La9Co2NiBi3 in P-3m1, +1.2% uniaxial strain along [1-100]; DFT (PBEsol); total energy per atom referenced to zero strain 0.724 meV/atom; uniaxial normal stress (compression negative) 0.615 GPa